{"compound": "Be2VMg", "space_group": "P3m1, No. 156", "method": "r2SCAN", "mean atomic volume [Å³ per atom]": 13.1}
{"compound": "IrRu3V4", "space_group": "Pmmm, No. 47", "method": "r2SCAN", "mean atomic volume [Å³ per atom]": 13.6}
{"compound": "β-Al2TiO5", "space_group": "Cmcm", "method": "HSE06", "mean atomic volume [Å³ per atom]": 10.1}
{"compound": "SrRhIrGe2", "space_group": "I-4m2", "method": "PBEsol", "mean atomic volume [Å³ per atom]": 18.6}